DFT results

r2SCAN+rVV10 predicts that Sm₆Ni₂₀As₁₃ (space group #174) has a highest plasma frequency of 2.81 eV and a ratio of the highest to the middle plasma frequency of 1.9.